First-principles data

FeS$_{6}$Ta$_{3}$ in P6$_{3}$22, hexagonal was studied in r²SCAN+U, where its unit cell volume equals 363.2 Å³ and its number of atoms in the cell equals 20.

N$_{36}$Sc$_{17}$Ti$_{18}$ in I$\bar{4}$m2, tetragonal was studied in r²SCAN, where its unit cell volume (Z = 2) equals 1477 Å³ and its volume per atom equals 10.40 Å³.

Within r²SCAN, Ni$_{4}$Sb in I4/m, tetragonal is found to have a unit cell volume (Z = 2) of 121.0 Å³.

Within r²SCAN, Ag$_{2}$Au$_{3}$MgSr in C2, monoclinic is found to have a unit cell volume (14 atoms) of 284.8 Å³ and a volume per atom of 20.35 Å³.

CuRhY in P$\bar{6}$m2, hexagonal was studied in r²SCAN, where its unit cell volume (Z = 1) equals 55.83 Å³ and its volume per atom equals 18.61 Å³.

TiSiO4 in P63 was studied in PBEsol, where its unit cell volume (12 atoms) equals 247.2 Å³ and its volume per atom equals 20.60 Å³.

Ge3Sn in P-6m2 was studied in PET-OMat-S (machine-learned potential), where its unit cell volume equals 216.3 Å³ and its number of formula units Z equals 2.

Within r²SCAN0, Cd$_{2}$Mg$_{2}$NaP$_{3}$ in R$\bar{3}$m, rhombohedral is found to have a unit cell volume (hexagonal axes, 24 atoms) of 527.4 Å³.

Within r²SCAN, Ga3Al2N2Sb2P in Cm is found to have a unit cell volume of 372.5 Å³ and a number of formula units Z of 2.

Al$_{4}$S$_{2}$SeTe in Cm, monoclinic was studied in rev-vdW-DF2, where its unit cell volume equals 399.4 Å³, its number of formula units Z equals 2 and its volume per atom equals 24.96 Å³.

Within r²SCAN+D3(BJ)-ATM, Au$_{2}$Ti$_{5}$W in P$\bar{4}$m2, tetragonal is found to have a unit cell volume (Z = 1) of 128.8 Å³.

C$_{2}$CuKO$_{6}$ in R$\bar{3}$, rhombohedral was studied in r²SCAN, where its unit cell volume (hexagonal axes) equals 358.5 Å³ and its number of formula units Z equals 3.